Computed values

[r²SCANh] monoclinic Rb2Li2ZrS4 (space group C2) (remark: doubtful: it includes the strain energy of another functional's geometry): ΔE relative to the C222 ordered structure (100% unlike pairs) = 121.8 meV/atom